## amorphous SiO2/largely crystalline HfO2 with a mixed oxide layer of 75% Dy and 25% Ba
r²SCAN with HSE06's opening results
remark: a learned potential made the glass; 4f levels left out
calculated slab gap: 4.975 eV